r²SCAN+D3(BJ) run on TiBiAl2O6 [R3, no. 146], neutral Li_{i} center, 40-atom supercell finished: spin polarisation near the Fermi level = 96.15 %, net spin moment of the cell = 5 μB, largest spin moment on one atom = 0.951 μB
r2SCAN run on ScAl2Si2 [P-3m1], Mn substituting for Sc, 16.7% Mn finished: spin polarisation near the Fermi level = -6.11 %, net spin moment of the cell = 4.263 μB, largest spin moment on one atom = 4.047 μB
PBEsol run on CoNi5Cu4 [P4/mmm], -0.8% uniaxial strain along [100] (remark: doubtful) finished: spin polarisation near the Fermi level = -32.68 %